Computed values

* a-Al₀.₅₇Ta₀.₄₃O₁.₉₃: r2SCAN with HSE06's shift (remark: a learned potential made the glass) calculated band gap energy by the Tauc method 4.902 eV, optical constant n at 633 nm 1.913
* a-Hf₀.₅₄Si₀.₄₆O₂: r2SCAN with HSE06's shift (remark: a learned potential made the glass) calculated band gap energy by the Tauc method 5.849 eV, optical constant n at 633 nm 1.796
* a-SiAlOxNy (Si:Al = 63:37, O:N = 46:54): r2SCAN with HSE06's shift (remark: a learned potential made the glass) calculated band gap energy by the Tauc method 5.088 eV, optical constant n at 633 nm 1.844
* a-Ta₀.₇₃Zn₀.₁₈W₀.₀₉O₂.₂₇₅: r2SCAN with HSE06's shift (remark: a learned potential made the glass) calculated band gap energy by the Tauc method 4.551 eV, optical constant n at 633 nm 2.042
* amorphous Zr51Si36Y13 oxynitride with 46% N: r2SCAN with HSE06's shift (remark: a learned potential made the glass) calculated band gap energy by the Tauc method 3.582 eV, optical constant n at 633 nm 2.282
* amorphous Nb61Ge25Ga14 oxide: r2SCAN with HSE06's shift (remark: a learned potential made the glass) calculated band gap energy by the Tauc method 4.296 eV, optical constant n at 633 nm 1.988
* amorphous Y26Zr26La25Hf23 oxide: r2SCAN with HSE06's shift (remark: a learned potential made the glass) calculated band gap energy by the Tauc method 5.235 eV, optical constant n at 633 nm 2.060
* amorphous As22Se78: r2SCAN with HSE06's shift (remark: a learned potential made the glass; this method failed a lab check: Tauc gap, between like materials) calculated band gap energy by the Tauc method 1.559 eV
* amorphous Sn53Zn31W16 oxide: r2SCAN with HSE06's shift (remark: a learned potential made the glass) calculated band gap energy by the Tauc method 3.253 eV, optical constant n at 633 nm 2.047
* a-Al₀.₅₆Si₀.₂₆Zn₀.₁₈O₁.₅₄: r2SCAN with HSE06's shift (remark: a learned potential made the glass) calculated band gap energy by the Tauc method 4.823 eV, optical constant n at 633 nm 1.653
* a-Sb₀.₄₂Se₀.₅₈: r2SCAN with HSE06's shift (remark: a learned potential made the glass; this method failed a lab check: Tauc gap, between like materials) calculated band gap energy by the Tauc method 1.296 eV
* a-La₀.₉Ba₀.₀₅Hf₀.₀₅O₁.₅: r2SCAN with HSE06's shift (remark: a learned potential made the glass) calculated band gap energy by the Tauc method 4.833 eV, optical constant n at 633 nm 2.048
* amorphous Ca50Si50 oxynitride with 48% N: r2SCAN with HSE06's shift (remark: a learned potential made the glass) calculated band gap energy by the Tauc method 4.546 eV, optical constant n at 633 nm 1.879
* a-Si₀.₈₈B₀.₀₆Sr₀.₀₆O₁.₉₁: r2SCAN with HSE06's shift (remark: a learned potential made the glass) calculated band gap energy by the Tauc method 7.261 eV, optical constant n at 633 nm 1.483
* a-La₀.₆₅Si₀.₃₅O₁.₆₇₅: r2SCAN with HSE06's shift (remark: a learned potential made the glass) calculated band gap energy by the Tauc method 5.814 eV, optical constant n at 633 nm 1.884
* a-HfAlSiOxNy (Hf:Al:Si = 70:25:5, O:N = 50:50): r2SCAN with HSE06's shift (remark: a learned potential made the glass) calculated band gap energy by the Tauc method 3.54 eV, optical constant n at 633 nm 2.313